Calculated properties

compound; symmetry; system; method; result
alpha-CaSiN₂; -; H interstitial, growth conditions giving the lowest defect formation energy; r2SCAN with HSE06 band edges; "formation energy with Fermi level at valence band top (charge +1) -0.79 eV; formation energy with Fermi level at valence band top (charge -1) 4.80 eV"
Ta2Co3Ni2; C2/m; -; r²SCAN; "shear modulus 87.2 GPa; Young's modulus 226 GPa; Poisson ratio 0.30; density 12.5 g/cm³; hydrostatic bulk modulus 180 GPa; universal anisotropy index 1.7"